formula & symmetry & functional & result \\
\hline
Ba3GeN & C2/m & r2SCAN with spin–orbit coupling & spin-orbit-induced spin splitting in the valence band 0.00 meV; α (VB spin splitting) 0.00 eV Å; conduction band spin-splitting energy 0.00 meV; spin-splitting coefficient αCB 0.00 eV Å \\
K2PbI2F2 & I4/mmm & r2SCAN with spin–orbit coupling & spin-orbit-induced spin splitting in the valence band 0.00 meV; α (VB spin splitting) 0.00 eV Å; conduction band spin-splitting energy 0.00 meV; spin-splitting coefficient αCB 0.00 eV Å \\
Na6CdBr6Cl2 & Fm-3m & r2SCAN with spin–orbit coupling & spin-orbit-induced spin splitting in the valence band 0.00 meV; α (VB spin splitting) 0.00 eV Å; conduction band spin-splitting energy 0.00 meV; spin-splitting coefficient αCB 0.00 eV Å \\
Cs2HfCl4F2 & C2/m & r2SCAN with spin–orbit coupling & spin-orbit-induced spin splitting in the valence band 0.00 meV; α (VB spin splitting) 0.00 eV Å; conduction band spin-splitting energy 0.00 meV; spin-splitting coefficient αCB 0.00 eV Å \\
KMgGaF6 & Imma & r2SCAN with spin–orbit coupling & spin-orbit-induced spin splitting in the valence band 0.00 meV; α (VB spin splitting) 0.00 eV Å; conduction band spin-splitting energy 0.00 meV; spin-splitting coefficient αCB 0.00 eV Å \\
ordered Rb1.5K0.5MgSn & Pm & r2SCAN with spin–orbit coupling & spin-orbit-induced spin splitting in the valence band 0.00 meV; conduction band spin-splitting energy 7 meV; spin-splitting coefficient αCB 0.25 eV Å \\
Y2Si(PO4)2(P2O7) & P21212 & r2SCAN with spin–orbit coupling & spin-orbit-induced spin splitting in the valence band 0.00 meV; conduction band spin-splitting energy 0.00 meV \\
C30H12F6N2O2S4 & P-1 & r2SCAN with spin–orbit coupling & spin-orbit-induced spin splitting in the valence band 0.00 meV; α (VB spin splitting) 0.00 eV Å; conduction band spin-splitting energy 0.00 meV; spin-splitting coefficient αCB 0.00 eV Å \\
K2Na3TlO4 & Pnnm & r2SCAN with spin–orbit coupling & spin-orbit-induced spin splitting in the valence band 0.00 meV; α (VB spin splitting) 0.00 eV Å; conduction band spin-splitting energy 0.00 meV; spin-splitting coefficient αCB 0.00 eV Å \\
K2ReOBr5 & I4mm & r2SCAN with spin–orbit coupling & spin-orbit-induced spin splitting in the valence band 0.00 meV; conduction band spin-splitting energy 0.00 meV \\
C6H14Ge3N2O6 & P21212 & r2SCAN with spin–orbit coupling & spin-orbit-induced spin splitting in the valence band 3 meV; conduction band spin-splitting energy 0.00 meV \\
Li5TlO4 & P42/nmc & r2SCAN with spin–orbit coupling & spin-orbit-induced spin splitting in the valence band 0.00 meV; α (VB spin splitting) 0.00 eV Å; conduction band spin-splitting energy 0.00 meV; spin-splitting coefficient αCB 0.00 eV Å \\
CaSn2F6 & P-1 & r2SCAN with spin–orbit coupling & spin-orbit-induced spin splitting in the valence band 0.00 meV; α (VB spin splitting) 0.00 eV Å; conduction band spin-splitting energy 0.00 meV; spin-splitting coefficient αCB 0.00 eV Å \\
C11H13N5NiOS4 & P21 & r2SCAN with spin–orbit coupling & spin-orbit-induced spin splitting in the valence band 10 meV; α (VB spin splitting) 0.09 eV Å; conduction band spin-splitting energy 0.00 meV \\
Te2SO7 & Pmn21 & r2SCAN with spin–orbit coupling & spin-orbit-induced spin splitting in the valence band 1 meV; conduction band spin-splitting energy 0.00 meV \\
KAuH2Cl8 & P-1 & r2SCAN with spin–orbit coupling & spin-orbit-induced spin splitting in the valence band 0.00 meV; α (VB spin splitting) 0.00 eV Å; conduction band spin-splitting energy 0.00 meV; spin-splitting coefficient αCB 0.00 eV Å \\